Simulation summary

crystal  space group  system  functional  remark  result
Pu₂Se₆Tl₂U  No. 12  -  r²SCAN+rVV10  -  energy above the convex hull 30 meV per atom; cohesion energy 4.53 eV/atom; crystal density 7.60 g/cc
CdMnTe₂  No. 160  -  r²SCANh  -  E_f -0.67 eV/atom
BiTa7O19  P-6c2  interstitial Ta  r²SCAN with HSE06 band edges  further charges may be stable  ε(4+/5+) − E_v 3.50 eV; E_c − ε(4+/5+) 0.91 eV; ε(3+/4+) − E_v 3.65 eV; E_c − ε(3+/4+) 0.77 eV; ε(+/3+) − E_v 3.78 eV; E_c − ε(+/3+) 0.64 eV
baddeleyite (O₂Zr)  -  complex of a La substitutional on Zr and an Al substitutional on Zr  DFT (r2SCAN)  the host may rearrange around Al_Zr–La_Zr(0)  pairing energy (isolated defects minus complex) for Al_Zr⁰ + La_Zr⁰ ⇌ (Al_Zr–La_Zr)⁰ 1.79 eV
Pd5ZnSe  P4/mmm  Co substituting for Pd (12-fold site), 1 in 20  DFT (r2SCAN)  -  density of states within about 0.4 eV of the Fermi energy 0.331 states/eV per atom; spin polarisation of the electronic states near the Fermi level -1.98 %; total magnetic moment per cell 2.179 μ_B; largest local spin magnetic moment μ_spin 2.127 μ_B
Ni₂SnZr₂  No. 136  -  DFT (r2SCAN)  -  square root of the per-axis mean-square displacement (MSD) of Zr at 0 K 0.037 angstrom; square root of the per-axis mean-square displacement (MSD) of Ni at 0 K 0.043 angstrom; square root of the per-axis mean-square displacement (MSD) of Sn at 0 K 0.035 angstrom
CsGaSe₃  No. 9  +1.5% [100]/[010] shear strain  PET-OMat-S (machine-learned potential)  -  ΔE vs. the undeformed cell 0.048 meV per atom; σ_shear 0.047 GPa
Re(0001) on Si2N2O(010) (sinoite structure)  -  -  r²SCAN+rVV10 with HSE06 band edges  -  n-SBH 4.05 eV
Ga₂La  No. 191  -2% uniaxial deformation along [11̄00]  PET-OMat-S (machine-learned potential)  without LO-TO splitting  top zone-centre optical mode 244 cm^-1
Mg2Rh4Pt2B  I4/mmm  -  DFT (r2SCAN)  -  bulk modulus B 203 GPa
SrZn2  P6/mmm  -  DFT (r2SCAN)  -  average atomic basin volume of strontium from Bader analysis 20.7 Å3; average atomic basin volume of zinc from Bader analysis 27.1 Å3
PtRhY  No. 74  neutral Pt-on-Y antisite, supercell of 36 atoms  DFT (PBEsol)  doubtful: it relaxed to a cell whose proportions differ from the given one's by over 8%  density of states within about 0.4 eV of the Fermi energy 0.730 states/eV per atom